Computed values

r²SCAN run on Ba2Cu(PO4)2 [C2/m], at 300 K finished: frequency below which heat is carried (50%) = 50 cm-1, frequency below which heat is carried (90%) = 161 cm-1